First-principles data

When Cs3Ta18W12Sn2Sb4 (space group C2/m) is calculated with r²SCAN+rVV10, the ρ_calc is 13.09 g/cc, the energy relative to competing phases is 70 meV/atom, the atomization energy per atom is 7.09 eV/atom and the DOS at EF is 0.63 per eV per atom. When Sc3Al5O12 (space group Ia-3d) is calculated with DFT-r2SCAN, the ρ_calc is 3.86 g/cc, the energy relative to competing phases is 27 meV/atom and the atomization energy per atom is 6.69 eV/atom.